Calculated properties

monoclinic Tb4Ga2O9 (space group P21/c) was studied in DFT-r2SCAN, where its volume of the unit cell (60 atoms) equals 843.6 Å³.
orthorhombic BaPt2Al5 (space group Immm) was studied in DFT-r2SCAN, where its unit cell volume equals 319.7 Å³, its number of formula units Z equals 2 and its volume per atom equals 19.98 Å³.
Within DFT-PBEsol, Ca7CuZn8O16 (space group Pmn21) is found to have a cell volume (Z = 2) of 748.8 Å³ and a volume per atom of 11.70 Å³.
Within r2SCAN+rVV10, orthorhombic Ti3SnO8 (space group Cmmm) is found to have a unit cell volume (24 atoms) of 258.2 Å³.
monoclinic selenium (space group C2/c) was studied in r2SCAN+D3(BJ) (remark: doubtful: it relaxed to a cell whose proportions differ from the given one's by over 8%), where its cell volume V equals 1199 Å³ and its number of atoms in the cell equals 40.
monoclinic TlSnSbS3 (space group Cc) was studied in DFT-r2SCAN, where its unit cell volume (Z = 4) equals 670.3 Å³.
tetragonal LiMnSi (space group P4/nmm) was studied in DFT-r2SCAN, where its unit-cell volume (6 atoms) equals 93.24 Å³.
zinc-blende cadmium selenide was studied in DFT-PBEsol, where its volume of the unit cell equals 225.9 Å³ and its number of atoms in the cell equals 8.
Within DFT-r2SCAN, TaFe (space group R-3m) is found to have a volume of the conventional unit cell (hexagonal axes, Z = 39) of 1135 Å³.
orthorhombic Zr2CdN (space group Cmcm) was studied in DFT-HSE06, where its unit cell volume (16 atoms) equals 270.9 Å³.
TiAuIn2 (space group P4/mmm) was studied in BLYP, where its unit cell volume (Z = 1) equals 83.66 Å³.
AlB2-type ScZn2 was studied in DFT-PBEsol, where its unit cell volume (3 atoms) equals 49.99 Å³.
Within DFT-HSE06, tetragonal Sc3MgAg2 (space group P4/mmm) is found to have a unit cell volume (Z = 1) of 128.0 Å³.
CaSiF6 (space group R-3m) was studied in DFT-r2SCAN, where its unit-cell volume (hexagonal axes, 24 atoms) equals 257.5 Å³.
Within r2SCAN+rVV10, C4H9CuNO3 (space group P21/c) is found to have a unit cell volume (72 atoms) of 586.1 Å³.
Zn3SeTe2 (space group I-4m2) was studied in DFT (LDA), where its unit cell volume equals 310.8 Å³ and its number of atoms in the cell equals 12.
In2RuO6 (space group P212121) was studied in DFT-r2SCAN, where its unit cell volume equals 438.1 Å³ and its number of formula units Z equals 4.
Mg2Ni4PtO8 (space group I4/mmm) was studied in r2SCAN+U, where its unit cell volume equals 299.1 Å³ and its number of formula units Z equals 2.
triclinic MnAl3Cr4O12 (space group P-1) was studied in r2SCAN+U, where its volume of the unit cell (40 atoms) equals 372.8 Å³.
Within rev-vdW-DF2, monoclinic SrMgBi4O8 (space group Cm) is found to have a cell volume V of 478.7 Å³ and a number of atoms in the cell of 28.
Within DFT-PBEsol, tetragonal TaCuGe2 (space group P4/mmm) is found to have a unit cell volume of 60.14 Å³ and a number of formula units Z of 1.
Within DFT (LDA), orthorhombic Mg2ZrO4 (space group Pbam) is found to have a conventional cell volume of 157.2 Å³, a number of atoms in the cell of 14 and a volume per atom of 11.23 Å³.
monoclinic W4Se5Te3 (space group Cm) was studied in PBE+D3(BJ), where its volume of the conventional unit cell equals 518.3 Å³ and its number of formula units Z equals 2.
Within DFT-r2SCAN, orthorhombic Li2CuVSe2S2 (space group Pmm2) is found to have a unit-cell volume (16 atoms) of 378.9 Å³ and a volume per atom of 23.68 Å³.